DFT results

At the r2SCAN level, Cu₂Mg₉Y [I4₁/amd, #141] shows a spectral position of the reflectivity minimum of 520 nm and a reflectance at the dip minimum of 68 %.

According to r2SCAN, PtMgScLi [F4̄3m, #216] has a spectral position of the reflectivity minimum of 680 nm and a reflectance at the dip minimum of 30 %.

At the r2SCAN level, Zn₅Ca₂Ge₃ [P4̄m2, #115] shows a spectral position of the reflectivity minimum of 530 nm and a reflectance at the dip minimum of 56 %.

According to r2SCAN, BiPdAs₂ [C2/m, #12] has a spectral position of the reflectivity minimum of 650 nm and a reflectance at the dip minimum of 55 %.